isotropic Eliashberg theory in r2SCAN run on Sc₄SiSe₃ (I4/mmm) finished: Tc (iso. Eliashberg, r2SCAN, incl. any SOC correction) = 0.0 K
r2SCAN+U run on Cu₂₀CrO₁₂(AsO₄)₇ (P1) finished: modulus of rigidity (G) = 44 GPa, Young's modulus (Y) = 115 GPa
HSE06 run on Sc₂O₃ glass, Sn(Sc), site-to-site average (remark: this method missed its lab check; a learned potential made the glass; only 1 of 6 sites gave a value) finished: vertical (Franck–Condon) +1 → 0 transition level above the VBM = 5.16 eV, unrelaxed charge transition level, energy below E_CBM, +1 → 0 in the +1 geometry = 0.17 eV
HSE06 run on VSb₃Se₈ (R3̄m) finished: theoretical energy gap for one spin direction = 0.59 eV